DFT results

At the r2SCAN+rVV10 level, wurtzite magnesium telluride shows a mean linear thermal expansion (100 K) of 0.7 ppm/K, a mean linear thermal expansion (200 K) of 4.0 ppm/K, a mean linear thermal expansion (300 K) of 4.9 ppm/K, a mean linear thermal expansion (400 K) of 5.3 ppm/K, a mean linear thermal expansion (500 K) of 5.5 ppm/K and a mean linear thermal expansion (700 K) of 5.7 ppm/K.